SevenNet-0 (machine-learned potential) run on CoFe₄Mn (space group P3m1) finished: cell volume (6 atoms) = 68.06 Å³
DFT (r2SCAN) run on B2 ZnLu finished: cell volume (2 atoms) = 41.44 Å³, volume per atom = 20.72 Å³
DFT (r2SCAN) run on BeAg₂GeS₄ (space group I-4) finished: cell volume = 316.6 Å³, number of formula units Z = 2
rVV10 run on CaYSe2 (space group R-3m) finished: cell volume (hexagonal axes, 12 atoms) = 304.1 Å³
DFT-PBEsol run on In4GeP2S (space group I-42m) finished: cell volume (16 atoms) = 422.1 Å³, volume per atom = 26.38 Å³
SevenNet-l3i5 (machine-learned potential) run on SnGe2Se3 (space group P3m1) finished: cell volume = 151.9 Å³, number of atoms in the cell = 6
r²SCAN+U run on GeV2O6 (space group P42/mnm) finished: cell volume (Z = 2) = 173.5 Å³, volume per atom = 9.640 Å³
GFN1-xTB (tight binding) run on SiSn (space group Pmma) finished: cell volume = 107.6 Å³, number of formula units Z = 2
DFT-PBEsol run on HgRh₄Y₃ (space group R-3m) finished: cell volume (hexagonal axes) = 440.6 Å³, number of atoms in the cell = 24
r²SCAN+rVV10 run on AgAl(CO₃)(OH)₂ (space group Imma) finished: cell volume (Z = 4) = 395.2 Å³
optB88-vdW run on RuNbSi (space group I4mm) finished: cell volume = 88.61 Å³, number of formula units Z = 2
DFT-PBEsol run on rutile magnesium difluoride (space group P4₂/mnm) finished: cell volume (Z = 2) = 65.90 Å³
DFT-PBEsol run on ordered Sn₁.₅Ge₀.₅C (space group P6₃mc) finished: cell volume (12 atoms) = 234.8 Å³, volume per atom = 19.57 Å³
DFT (r2SCAN) run on NiCoSb (space group P4/nmm) finished: cell volume = 91.74 Å³, number of formula units Z = 2
r²SCAN+rVV10 run on WSe3 (space group P2) finished: cell volume (72 atoms) = 1732 Å³, volume per atom = 24.06 Å³
PET-OMAD-S (machine-learned potential) run on Ti₂ZrHfO₈ (space group P422) finished: cell volume (12 atoms) = 123.8 Å³, volume per atom = 10.32 Å³
r²SCAN+D3 run on Mn2Al3Si3O11(OH)3 (space group P21/m) (remark: D3 may have made this false) finished: cell volume (50 atoms) = 449.5 Å³
DFT (r2SCAN) run on Ga₁₃Sc₄ (space group Cmmm) finished: cell volume = 596.4 Å³, number of formula units Z = 2
TM run on Al₃Ga₂P₃As₂ (space group Imm2) finished: cell volume = 421.8 Å³, number of atoms in the cell = 20
PET-OMat-S (machine-learned potential) run on SnGe₂SeTe₂ (space group P3m1) finished: cell volume (6 atoms) = 171.2 Å³
DFT (r2SCAN) run on MnCrF4 (space group I41md) finished: cell volume (24 atoms) = 317.0 Å³
DFT (LDA) run on ScSb2O4Cl (space group P4/mmm) finished: cell volume (8 atoms) = 110.3 Å³
DFT-PBEsol run on Ni₄AgPt₃ (space group P2/m) finished: cell volume = 104.8 Å³, number of formula units Z = 1, volume per atom = 13.10 Å³
DFT (r2SCAN) run on antiperovskite GaMn₃C (remark: doubtful) finished: cell volume = 62.80 Å³, number of atoms in the cell = 5